First-principles data

HfZn2/3C-SiC (110) Schottky junction / r2SCAN meta-GGA / interfacial energy γ 1.74 J m⁻²
rhombohedral RbClO3 (R3m) / AM05 (remark: it relaxed far from the starting structure) / lattice parameter a 5.985 Å / c-axis length 9.646 Å [experiment: a = 6.092, c = 8.173 Å (KBrO3 type)]
tetragonal Hf2PdGa2 (P4/mbm) / r2SCAN meta-GGA / minimum Ga–Ga interatomic distance 2.50 Å / nearest-neighbour bond length d(Pd–Ga) 2.52 Å / nearest-neighbour bond length d(Hf–Ga) 2.73 Å
trigonal KLiReF6 (P-31c) / r2SCAN meta-GGA / energy above the convex hull 20 meV per atom / cohesive energy 4.44 eV/atom / calculated density 4.12 g/cm^3 / formation energy per atom including spin-orbit coupling -2.737 eV/atom
monoclinic Gd3ONSe2(20-1) slab (C2/m), O-terminated, with Gd beneath, from the bulk band edges / HSE06 hybrid DFT / CBM depth below vacuum 2.66 eV
monoclinic AgPtF5(010) slab (C2/c), terminated by 2 F, with Ag beneath, from the bulk band edges / HSE06 hybrid DFT / VBM depth below vacuum 8.15 eV
monoclinic FeSbF4 (C2/m) / r²SCAN+U / me*[010] 0.091 m_0 / effective electron mass in the c direction 4.3 m_0 / effective mass of electrons normal to the (100) plane 33 m_0
orthorhombic TaVW3 (Cmcm) / r2SCAN meta-GGA / tantalum 5d occupation number per atom 4.1 / barycentre of the filled part of the Ta 5d band referenced to the Fermi energy -2.31 eV / vanadium 3d occupation number per atom 3.9 / barycentre of the filled part of the V 3d band referenced to the Fermi energy -1.59 eV / tungsten 5d occupation number per atom 5.0 / barycentre of the filled part of the W 5d band referenced to the Fermi energy -2.33 eV
triclinic Cr4OF11 (P1) / r²SCAN+U / upper limit of the energy barrier to polarisation reversal 57.0 meV per atom
orthorhombic LaPdSn2 (Cmcm) / HSE12+SOC (remark: doubtful: the k-mesh, or the interpolation on it, may be too coarse) / near-Fermi-level density of states (DOS, window half-width ≈ 0.2 eV) 0.330 states/eV per atom
hexagonal LiSrP (P-6m2) / r2SCAN meta-GGA / nearest-neighbour bond length d(Li–P) 2.47 Å / nearest-neighbour bond length d(Li–Sr) 3.26 Å
orthorhombic CaEu4F10 (Immm) / r2SCAN meta-GGA / total magnetic moment per atom 1.87 μB/atom
monoclinic SrAg2Se2 (C2/c) / GGA-PBEsol (remark: doubtful: it relaxed to a cell whose proportions differ from the given one's by over 8%) / lowest zone-centre optic mode frequency (negative when imaginary) -25.99 cm^-1
Ruddlesden–Popper Ba3Sn2O7 / HSE06 (on a learned potential's structures, which DFT didn't relax again where its forces were small, with any size correction from that potential's own relaxations, and in HSE06's lattice) / HSE06 hybrid-functional 3D percolation barrier for oxygen vacancy hopping 2.42 eV
tetragonal Cu4TiTe4 (I-42m) / r²SCAN+rVV10 / atomic volume 23.3 Å³/atom
orthorhombic Ca2GeN2 (Cmce) / r2SCAN meta-GGA (remark: metallic, and in good metals electrons carry most of the heat) / ratio of bulk modulus to shear modulus 1.47 / longitudinal sound velocity vL 6.51 km/s / shear wave velocity 3.89 km/s / average acoustic velocity 4.30 km/s / Debye temperature (ΘD) 512 K / glass limit of κ_lat 1.3 W/mK